DFT results

We ran r²SCAN on Ca3TaN3 (space group Cmcm) and found that its isochoric heat capacity CV at T = 50 K is 24.5 J/(mol K), its isochoric heat capacity CV at T = 100 K is 72.1 J/(mol K), its isochoric heat capacity CV at T = 200 K is 122.5 J/(mol K), its isochoric heat capacity CV at T = 298 K is 144.2 J/(mol K), its isochoric heat capacity CV at T = 600 K is 165.2 J/(mol K) and its isochoric heat capacity CV at T = 1000 K is 170.8 J/(mol K).
We ran r²SCAN on In(SeO3)F (space group P-1) and found that its isochoric heat capacity CV at T = 50 K is 27.6 J/(mol K), its isochoric heat capacity CV at T = 100 K is 60.6 J/(mol K), its isochoric heat capacity CV at T = 200 K is 97.8 J/(mol K), its isochoric heat capacity CV at T = 298 K is 117.0 J/(mol K), its isochoric heat capacity CV at T = 600 K is 139.2 J/(mol K) and its isochoric heat capacity CV at T = 1000 K is 145.2 J/(mol K).
When Ba3SnAs3 (space group Pnma) is calculated with r2SCAN+rVV10, the energy above hull (E_hull) is 24 meV atom⁻¹, the cohesion energy is 3.92 eV atom⁻¹, the electronic DOS g(EF) is 0.07 per eV per atom, the γ_band is 1.12 mJ/(mol K²), the mass density is 5.34 g/cc and the ΔHf (incl. SOC) is -1.155 eV atom⁻¹.
When Ruddlesden-Popper Sr4Fe3O10 is calculated with r2SCAN+U, the energy above hull (E_hull) is 0.0 meV atom⁻¹, the electronic DOS g(EF) is 0.10 per eV per atom, the γ_band is 4.2 mJ/(mol K²) and the mass density is 5.45 g/cc.
When a (100) slab of Ni5 Rh4 (approx. thickness: 8 Å, orientation: {110} (parent cubic basis)) is calculated with PBEsol+DMFT, the Sommerfeld constant is 101.52 mJ/(mol K²).
We ran r2SCAN+rVV10 on Au1 Br6 Cu2 Rb2 (space group C2/m, #12) and found that its energy above hull (E_hull) is 86 meV atom⁻¹, its cohesion energy is 2.94 eV atom⁻¹, its electronic DOS g(EF) is 0.22 per eV per atom, its γ_band is 5.6 mJ/(mol K²), its mass density is 4.90 g/cc and its ΔHf (incl. SOC) is -0.881 eV atom⁻¹.
When YAg3 (space group Pmmn) is calculated with r²SCAN, the energy above hull (E_hull) is 12 meV atom⁻¹, the cohesion energy is 3.43 eV atom⁻¹, the electronic DOS g(EF) is 0.41 per eV per atom, the γ_band is 3.84 mJ/(mol K²) and the mass density is 8.53 g/cc.
We ran r²SCAN on In1 Ni6 Sb1 (space group Pmm2, #25) and found that its energy above hull (E_hull) is 40 meV atom⁻¹, its cohesion energy is 4.19 eV atom⁻¹, its electronic DOS g(EF) is 0.60 per eV per atom, its γ_band is 11.28 mJ/(mol K²), its mass density is 9.75 g/cc and its ΔHf (incl. SOC) is -0.085 eV atom⁻¹.
When amorphous Hf85Al15 oxide is calculated with r2SCAN+rVV10 (remark: a learned potential made the glass), the S_vib(300 K) is 2.33 k_B per atom and the ZPVE is 70.6 meV atom⁻¹.
We ran r²SCAN on In2 Mn1 S6 Ti2 (space group C2/m, #12) and found that its energy above hull (E_hull) is 100 meV atom⁻¹, its cohesion energy is 4.30 eV atom⁻¹, its electronic DOS g(EF) is 0.07 per eV per atom, its γ_band is 1.9 mJ/(mol K²) and its mass density is 4.01 g/cc.
When copper titanate (CuTiO3) (space group P-1, #2) is calculated with a learned potential, harmonic, at constant volume, without any electrons' part, on a structure that the potential relaxed and DFT didn't, the harmonic vibrational heat capacity at T = 298 K using a machine-learning force field (MLFF) is 93.0 J/(mol K).
When Nd1 P1 Pd1 (space group P63/mmc, #194) is calculated with r²SCAN, the energy above hull (E_hull) is 0.0 meV atom⁻¹, the electronic DOS g(EF) is 0.30 per eV per atom, the γ_band is 2.10 mJ/(mol K²) and the mass density is 7.72 g/cc.
When BaTe (space group P63/mmc) is calculated with r²SCAN, the softest optical mode frequency at q = 0 (negative if unstable) is 64.85 cm⁻¹, the mean linear thermal expansivity at 300 K is 15.73 ppm/K, the basal-plane linear expansion coefficient α⊥ at 300 K is 15.76 ppm/K, the linear thermal expansion coefficient parallel to the c axis at 300 K is 15.68 ppm/K, the average Grüneisen parameter at 300 K is 1.477 and the heat capacity at constant pressure (300 K) is 50.26 J/(mol K).
When Ba1 Ca1 F2 (space group R-3m, #166) is calculated with r²SCAN, the energy above hull (E_hull) is 65 meV atom⁻¹, the cohesion energy is 4.59 eV atom⁻¹, the electronic DOS g(EF) is 0.14 per eV per atom, the γ_band is 1.28 mJ/(mol K²) and the mass density is 3.40 g/cc.
We ran r²SCAN on La3 Pd1 Si3 (space group C2/m, #12) and found that its energy above hull (E_hull) is 9 meV atom⁻¹, its cohesion energy is 5.16 eV atom⁻¹, its electronic DOS g(EF) is 0.31 per eV per atom, its γ_band is 5.04 mJ/(mol K²) and its mass density is 5.89 g/cc.
When BaCu4Ga4 (space group I4/m) is calculated with r²SCAN, the energy above hull (E_hull) is 79 meV atom⁻¹, the cohesion energy is 3.43 eV atom⁻¹, the electronic DOS g(EF) is 0.17 per eV per atom, the γ_band is 3.60 mJ/(mol K²) and the mass density is 6.83 g/cc.